DFT results

Q: What does r2SCAN+rVV10 give for Na(111) [Im-3m] on a Si(111) [Fd-3m] substrate?
A: The closest atomic contact across the interface is 2.89 angstrom.

Task: estimate the r2SCAN with HSE06 band edges result for a fluorine-for-sulfur substitution (F_S) in orthorhombic CoSbS3 [Pnma] (4c position, (x, y, z) = (0.28, 0.25, 0.21), growth chemical potentials minimizing the defect's E_form).
Answer: formation energy at the VBM for charge state +1 0.56 eV, formation energy at the VBM for charge state 0 1.16 eV and formation energy at the VBM for charge state -1 1.78 eV

Q: What does r2SCAN+rVV10 give for monoclinic Tl3Bi2InTe6 [C2/m]?
A: The ΔE_hull is 28 meV per atom, the cohesive energy of the solid is 2.85 eV per atom, the theoretical density is 7.82 g cm⁻³ and the ΔEf with SOC is -0.296 eV per atom.

Task: estimate the r2SCAN result for chalcopyrite CuBS2.
Answer: wavenumber ν̃ of the most intense IR line 654 cm-1, highest infrared intensity among the vibrational modes 649 km/mol, sum of infrared (IR) band intensities 1324 km/mol and highest infrared-active longitudinal optical mode frequency 683 cm-1

Q: What does r2SCAN give for rhombohedral AlNpO3 [R-3c]?
A: The effective mass of electrons is 1.40 m_e.

Task: estimate the r2SCAN result for monoclinic Cs2Au2Cd3 [C2/m].
Answer: unscreened free-electron (Drude) plasma energy 3.72 eV, smallest principal Drude plasma energy ħω_p 1.74 eV, lowest plasmon energy ħω_pl 6.28 eV, −ε′/ε″ (633 nm) 1.0, absorptance averaged over the solar spectrum in the opaque limit 41 % and T_vis of a 10 nm film 49 %

Q: What does EAM (force field) give for orthorhombic Ti4PtNiAl6 [Imm2] (+1% equibiaxial strain in (001))?
A: The E_strain is 0.963 meV per atom and the mean biaxial stress (tension positive) is 0.913 GPa.

Q: What does r2SCAN with HSE06 band edges give for interstitial As in B2AsP [P-4m2]?
A: The no. of unpaired electrons for defect charge +1 is 0.00, the no. of unpaired electrons for defect charge 0 is 1 and the no. of unpaired electrons for defect charge -1 is 0.00.

Q: What does G0W0@r2SCAN give for monoclinic Lu2HgO4 [C2/m]?
A: The quasi-particle gap from single-shot GW is 3.94 eV.

Task: estimate the r2SCAN result for tetragonal Pd4CuAgAu2 [P4/mmm].
Answer: density of states at the Fermi level with spin-orbit coupling 0.50 per eV per atom

Q: What does HSE06 give for NH4CrI3 [Cc]?
A: The theoretical smallest valence-to-conduction band separation at the same k-point is 2.44 eV.

Q: What does r2SCAN give for D019 TiCo3 [P63/mmc]?
A: The plasma energy is 4.18 eV, the root mean square (RMS) electron velocity on the Fermi surface is 2.68 ×10⁵ m/s, the resistivity–mean free path product (ρλ) is 10.0 ×10⁻¹⁶ Ω m², the ωp,min is 3.35 eV, the largest principal value of ωp is 5.46 eV and the ρ0λ along the best axis is 5.72 ×10⁻¹⁶ Ω m².

Q: What does r2SCAN+rVV10 give for orthorhombic MnSn3Se4 [Cmmm]?
A: The C11 is 101 GPa, the C12 is 17.8 GPa, the C13 is 59.0 GPa, the C22 is 140 GPa, the C23 is 20.5 GPa and the C33 is 96.7 GPa.

Q: What does r2SCAN give for tetragonal LaYGe [I4/mmm]?
A: The reflectivity for light of wavelength 450 nm is 41 %, the reflectivity for light of wavelength 550 nm is 47 %, the reflectivity for light of wavelength 633 nm is 51 % and the reflectivity for light of wavelength 650 nm is 51 %.

Q: What does r2SCAN give for tetragonal HfNi2ZnSb2 [I-42d]?
A: The volume per atom is 18.1 Å³/atom.

Q: What does PET-OMAD-S+D3(BJ) (machine-learned potential) give for monoclinic ordered Rb0.5K1.5TeBr4I2 [Pm]?
A: The volume per atom is 33.4 Å³/atom.